Computed values

Meep, on r2SCAN with the gap of HSE06 gives Cu2MoO5 (C2/m) an efficiency of a flat lens's zone at 532 nm of 43 %.